Computed values

Task: estimate the r²SCAN result for the barium silver germanide BaAg2Ge2 (space group I4/mmm).
Answer: phonon cutoff frequency 200 cm⁻¹, arithmetic mean of the phonon frequencies 105 cm⁻¹, Debye temperature from the mean phonon frequency 202 K, largest gap in the vibrational density of states (VDOS) 35 cm⁻¹, zero-point energy (ZPE) 19.6 meV atom⁻¹ and specific heat capacity at constant volume c_V (T = 298 K) 0.244 J g⁻¹ K⁻¹

Task: estimate the r2SCANh result for Cs3LuHf2Ge3TeO16 (space group Cm).
Answer: net magnetic moment μ 0.00 μ_B/atom

Q: What does r2SCAN+SOC give for the barium gallium silicide BaGaSi (space group Pmmm)?
A: The density of states within about 0.2 eV of the Fermi energy is 0.407 states/eV per atom.

Q: What does r2SCAN+rVV10 give for Tl2HgSiTe4 (space group I-42m)?
A: The electron DOS mass m_de is 0.48 m0, the N_c at 300 K is 8.3e+18 per cm³, the energy of the next conduction band above the lowest one is 1.31 eV, the valence-band hole effective mass is 0.56 m0, the valence-band density-of-states effective mass is 0.76 m0 and the VB effective density of states at 300 K is 1.7e+19 per cm³.

Q: What does r2SCAN+rVV10 with HSE06 band edges give for the tetragonal Nb3Si2 (110)/tetragonal Pb2ZrTiO6 (100) [perovskite (110)] interface (remark: this method failed a lab check: a barrier's change between two metals on one substrate)?
A: The p-type barrier height is 2.89 eV.

Task: estimate the r2SCAN+U result for the potassium sodium plutonium iodide K3Na3PuI8 (space group R-3m).
Answer: μ_Pu 5.70 μB

Q: What does r²SCAN give for CaMg3In4 intermetallic (space group P4/mmm)?
A: The Ca-3d N(E_F) per eV per Ca atom is 0.35, the In-5s N(E_F) per eV per In atom is 0.097 and the In-5p N(E_F) per eV per In atom is 0.39.

Task: estimate the r2SCAN+U result for SrCrSn(PO4)3 (space group R-3).
Answer: largest sphere-integrated spin magnetic moment 2.44 μB

Task: estimate the r²SCAN result for Ho2Ni2Pb intermetallic (space group Cmmm).
Answer: electrical resistivity along the a axis at 300 K 19 uOhm cm, electrical resistivity along the b axis at 300 K 66 uOhm cm and ρ_c(300 K) 17 uOhm cm

Task: estimate the r2SCAN+rVV10 with HSE06 band edges result for Al on Mg's site in Y2MgSe4 (space group Fd-3m) (in the growth that favours it most).
Answer: formation energy E_f of the defect with charge +1 for a Fermi level at the top of the valence band -1.41 eV and formation energy E_f of the defect with charge 0 for a Fermi level at the top of the valence band 0.72 eV

Q: What does r2SCAN+U give for the sodium uranium chloride Na2UCl6 (space group P42/mnm)?
A: The theoretical minimum direct energy gap is 1.87 eV and the bandgap calculated with spin–orbit coupling (SOC) is 1.78 eV.

Task: estimate the r2SCAN + SOC result for YCdInCl6 (space group P-31c).
Answer: SOC-corrected r2SCAN band gap 3.15 eV

Task: estimate the BEEF-vdW result for Sc2MnCo3 intermetallic (space group P-3m1).
Answer: density of states within about 0.4 eV of the Fermi energy 0.482 states/eV per atom, spin polarization ratio near the Fermi energy 22.29 % and maximum atom-resolved spin moment 3.079 μB

Task: estimate the r²SCAN result for ScMg3Cu4 intermetallic (space group P4/mmm).
Answer: V_zz at the Sc nucleus -0.69 ×10²¹ V/m², EFG asymmetry parameter η at the Sc site 0.00, size of the Sc NMR quadrupolar coupling C_Q 3.68 MHz, highest nuclear quadrupole resonance frequency of scandium 0.789 MHz, V_zz at the Cu nucleus 0.53 ×10²¹ V/m² and EFG asymmetry parameter η at the Cu site 0.01

Task: estimate the r2SCAN+rVV10 result for NaCl-type KI (100) on tetragonal NaMgAs (001).
Answer: W_sep 0.204 J m⁻², smallest cross-interface atomic separation 3.21 Å and interface dipole barrier 0.196 eV

Task: estimate the r2SCAN-L result for In3GaSe4 (space group R3m) (-1% biaxial strain in the (0001) plane).
Answer: theoretical energy band gap 1.03 eV